1. Bi1 Sb3 Te6 (R-3m, no. 166), point defect Te_{i}, in the growth that favours it most: r2SCAN+rVV10 with HSE06 band edges formation energy with Fermi level at valence band top (charge +4) 2.08 eV, formation energy with Fermi level at valence band top (charge +3) 2.18 eV, formation energy with Fermi level at valence band top (charge +2) 2.05 eV, formation energy with Fermi level at valence band top (charge +1) 2.11 eV, formation energy with Fermi level at valence band top (charge 0) 1.97 eV, formation energy with Fermi level at valence band top (charge -2) 3.96 eV
2. B1 Cu2 In1 Se4 (I-4, no. 82), point defect N_{Se}, in the growth that favours it most: r2SCAN with HSE06 band edges formation energy with Fermi level at valence band top (charge 0) 3.99 eV, formation energy with Fermi level at valence band top (charge -1) 4.07 eV
3. Cd2 Ge1 P4 (Pnma, no. 62), point defect V_{Ge}, in the growth that favours it most: r2SCAN with HSE06 band edges (remark: further charges may be stable) formation energy with Fermi level at valence band top (charge +2) 1.00 eV, formation energy with Fermi level at valence band top (charge +1) 1.34 eV, formation energy with Fermi level at valence band top (charge 0) 1.59 eV, formation energy with Fermi level at valence band top (charge -1) 2.69 eV, formation energy with Fermi level at valence band top (charge -2) 3.93 eV
4. alpha-GeTe (R3m), interstitial Ge, in the growth that favours it most: r2SCAN+rVV10 with HSE06 band edges formation energy with Fermi level at valence band top (charge -2) 3.49 eV